According to DFT-r2SCAN, MgAgCl3 (space group R-3) has a cell volume (hexagonal axes, Z = 6) of 669.6 Å³ and a volume per atom of 22.32 Å³.
According to OFR2, Ge2N2O (space group Cmc21) has a volume of the conventional unit cell (20 atoms) of 275.4 Å³.
At the DFT-PBEsol level, Hg2Pb3SeTe4 (space group R-3m) shows a cell volume V (hexagonal axes) of 891.5 Å³ and a number of formula units Z of 3.
According to PBE+U, BaAgCrF6 (space group P-31c) has a unit cell volume (18 atoms) of 319.1 Å³.